Simulation summary

We ran r²SCAN+D3(BJ) on a two-dimensional structure of Bi2SSe2 (No. 160) (3 layers) and found that its cleavage energy Ecl is 0.34 J/m2.

We ran r²SCAN+D3(BJ) on a two-dimensional structure of PtSSe (No. 12) (4 layers) and found that its cleavage energy Ecl is 0.46 J/m2.

When a two-dimensional structure of CaS2O6 (No. 146) (2 layers) is calculated with HSE06+D3, the cleavage energy Ecl is 0.11 J/m2.

When a two-dimensional structure of YI3 (yttrium(III) iodide) (No. 148) (1 layer) is calculated with MACE-MPA-0+D3(BJ) (machine-learned potential), the cleavage energy Ecl is 0.19 J/m2.

When a two-dimensional structure of Tl2SrO2 (No. 166) (3 layers) is calculated with vdW-DF-cx, the cleavage energy Ecl is 0.38 J/m2.

We ran r²SCAN+rVV10 on a two-dimensional structure of α-zirconium nitride chloride (3 layers) and found that its cleavage energy Ecl is 0.23 J/m2.